{"compound": "Fe₃Ge₂Ho", "space_group": "P6₃/mmc, hexagonal", "method": "r2SCAN", "shear modulus G [GPa]": 58, "Young's modulus [GPa]": 150}
{"compound": "Mn2GeO4", "space_group": "Pnma", "system": "(100) surface", "method": "r²SCAN+U", "surface ionization potential [eV]": 4.4}
{"compound": "RuV₃", "space_group": "Cmcm, orthorhombic", "method": "r2SCAN", "lightness in the CIE L*a*b* color space": 83, "CIE a*": 2, "CIELAB b*": 3, "C*": 3}
{"compound": "GaLa₃NiS₇", "space_group": "P6₃, hexagonal", "method": "r²SCAN shifted to the HSE06 gap", "static index of refraction (electronic only)": 2.45, "ε_inf": 6.01, "real refractive index (589 nm)": 2.58, "Δn(λ → ∞)": 0.013, "Δn(589 nm)": 0.036, "Abbe no.": 14}
{"compound": "K2MnS2", "space_group": "Ibam", "system": "at 300 K", "method": "r²SCAN+rVV10", "50% quantile of the κL-weighted phonon frequency distribution [cm⁻¹]": 48, "90% quantile of the κL-weighted phonon frequency distribution [cm⁻¹]": 121}
{"compound": "Mg₄Nb₂O₉", "space_group": "P6₃/m, hexagonal", "method": "r2SCAN", "theoretical density [g cm⁻³]": 4.275, "average nearest-neighbor distance [Å]": 1.932, "a-axis lattice constant [Å]": 5.219, "length of lattice vector c [Å]": 14.06, "first-shell ⟨d⟩ at the Mg site [Å]": 2.344}
{"compound": "Cd₂MgSe₃", "space_group": "Cm, monoclinic", "system": "As incorporated on the Se sublattice (As_Se) (site 2 of 6), 1/12 substitution", "method": "r2SCAN", "substitutional energy [eV]": 2.3}
{"compound": "SbTiV", "space_group": "Pmmn, orthorhombic", "method": "r²SCAN + spin-orbit coupling", "local orbital moment on Ti for spin quantisation along the c axis [μ_B]": -0.011, "local orbital moment on V for spin quantisation along the c axis [μ_B]": -0.018, "orbital moment μL of Ti for spins parallel to the a axis [μ_B]": -0.007, "orbital moment μL of V for spins parallel to the a axis [μ_B]": -0.014}
{"compound": "AlLa₂Pd₄Sn", "space_group": "P3̄m1, trigonal", "method": "r2SCAN", "number of electrons in occupied 3p states per Al atom": 2.0, "Al 3p-band center vs. EF (occupied states) [eV]": -2.67, "number of electrons in occupied 5s states per Sn atom": 1.3, "Sn 5s-band center vs. EF (occupied states) [eV]": -7.96, "number of electrons in occupied 5p states per Sn atom": 2.8, "Sn 5p-band center vs. EF (occupied states) [eV]": -2.88}
{"compound": "BiIrSb(100)", "space_group": "P2₁/c, monoclinic", "system": "18.3-Å-thick slab", "method": "PBEsol", "surface energy [J m⁻²]": 1.0}
{"compound": "Ca₃Ga₄Ni₂", "space_group": "C2/m, monoclinic", "method": "r2SCAN", "electronic density of states at the Fermi level N(EF) [per eV per atom]": 0.48}
{"compound": "EuHg7Zn8Se8S8", "space_group": "R3m", "method": "HSEsol", "maximum atomic magnetic moment μ_max [μ_B]": 6.82, "μ_0M_s [T]": 0.11}
{"compound": "CoFS", "space_group": "P2/m, monoclinic", "method": "r2SCAN", "Vzz(S) [×10²¹ V/m²]": 20.4, "quadrupole asymmetry parameter for sulfur": 0.09, "unsigned quadrupole coupling constant (QCC) of S [MHz]": 34.3, "highest NQR transition frequency for S [MHz]": 17.2, "Vzz(F) [×10²¹ V/m²]": -8.14, "quadrupole asymmetry parameter for fluorine": 0.15}
{"compound": "Br₆NaTa", "space_group": "R3̄, rhombohedral", "method": "HSE06", "computed VBM–CBM gap [eV]": 2.9}
{"compound": "AgIn₃La₂", "space_group": "P3m1, trigonal", "system": "P = 4.5 GPa", "method": "PBEsol", "wavenumber of the lowest-lying optical phonon at the Brillouin zone centre (negative if imaginary) [cm⁻¹]": 83.13}
{"compound": "a-As₂₁Sb₄₀Se₃₀Si₉", "method": "r²SCAN+rVV10", "remark": "a learned potential made the glass", "mass per unit volume [g cm⁻³]": 5.06}